Simulation summary

With MACE-MPA-0+D3(BJ) (machine-learned potential), we obtain for Cs2MgZnAg2S4 in C222 a formation energy of -0.96 eV per atom.
Calculations on CuInHfSe₄ in Imma, #74 with r²SCAN yield an E_hull of 58 meV atom⁻¹, an atomization energy per atom of 4.18 eV per atom, a D_calc of 6.71 g/cm3 and a spin-orbit-corrected formation energy per atom of -0.925 eV per atom.
With r²SCAN, we obtain for YScIrAg in F-43m, #216 an unscreened intraband plasma energy of 4.86 eV, a lowest plasmon energy of 12.51 eV, a −ε1/ε2 at 633 nm of 0.05, a solar-weighted absorptance of an optically thick sample of 44 %, a light transmittance τv of a 10 nm layer of 38 % and an interband ε2 averaged over 800–2500 nm of 27.
With r²SCAN, we obtain for Ag₃Pt₅ in Amm2, #38 (lattice fixed to that of Ag₃Au₅) an average nearest-neighbor distance ⟨dNN⟩ of 2.785 Å and a mean bond length between the Pt site and its 12 nearest neighbours of 2.912 Å.
With r2SCAN+D3(BJ), we obtain for CuCdGe₂As₄ in I-4, #82 (remark: doubtful: the average over energy may be far from the value at the Fermi level itself, and can even change the other way) an electronic DOS in a window of about ±0.2 eV centered on the Fermi energy of 0.463 states/eV per atom.
Calculations on Mg₄Pt₃ in R-3m, #166 with r²SCAN yield a resistivity × MFP, worst axis of 18.8 ×10⁻¹⁶ Ω m².
Calculations on holes in BaCaGe in Pnma, #62 with HSE06 + SOC yield a 300 K Seebeck coefficient when doped to 1e+18 carriers per cubic centimeter of 605 μV/K, a 300 K Seebeck coefficient when doped to 1e+19 carriers per cubic centimeter of 406 μV/K, a 300 K Seebeck coefficient when doped to 1e+20 carriers per cubic centimeter of 207 μV/K and a 300 K Seebeck coefficient when doped to 1e+21 carriers per cubic centimeter of 63 μV/K.
With r²SCAN, we obtain for NbFe₅ in F-43m, #216 a dNN(Fe–Fe) of 2.38 Å and a NN Nb–Fe separation of 2.80 Å.
Calculations on Y2Au3Al4Si2 in Cmmm with r²SCAN yield an occupation n_3p per Si atom of 3.0 and a Si 3p-band center vs. EF (occupied states) of -3.67 eV.
Calculations on YSc₃O₆ in P2₁/m, #11 with r2SCANh yield a calculated Eg of 4.06 eV.
Calculations on La₂Cu₃Ga₄Al in P-4m2, #115 with r²SCAN yield a mean atomic volume of 18.7 Å³/atom.
With r²SCAN, we obtain for Ni5Ir in Cmmm a magnitude of the spin contribution to the nickel magnetic moment in the presence of SOC of 0.86 μ_B, a magnitude of the spin contribution to the iridium magnetic moment in the presence of SOC of 0.74 μ_B and a net spin moment with SOC of 4.72 μB per formula unit.
With r²SCAN, we obtain for AlSiON glass (22.2 at.% Al, 18.1 at.% Si, 40 at.% O and 19.7 at.% N) (remark: a learned potential made the glass) a calculated band gap including tail states of 3.384 eV.
Calculations on the S self-interstitial (Sᵢ) in ordered ZnSe₀.₇₅S₀.₂₅ in R3m, #160 with r2SCAN with HSE06 band edges yield a (+/0) thermodynamic transition level above the valence band edge of 0.30 eV, a (+/0) thermodynamic transition level below the conduction band edge of 2.17 eV, a (0/2-) thermodynamic transition level above the valence band edge of 2.29 eV and a (0/2-) thermodynamic transition level below the conduction band edge of 0.18 eV.
With r²SCAN, we obtain for MnS₂ in Pnnm, #58 an unscreened intraband plasma energy of 3.05 eV, a minimum unscreened plasma energy over polarizations of 2.44 eV, a lowest plasmon energy of 21.71 eV, a solar-weighted absorptance of an optically thick sample of 51 %, a light transmittance τv of a 10 nm layer of 28 % and a bandwidth of hyperbolic dispersion of 0.00 eV.
With HSE, we obtain for a C atom occupying a N lattice site (CN) (site 5 of 7) in InGa₂Al₄N₇ in R3m, #160 (1 out of 21) (remark: doubtful) a calculated maximum gap around the Fermi energy of 0.991 eV and a total spin magnetic moment of the cell of 1 μ_B.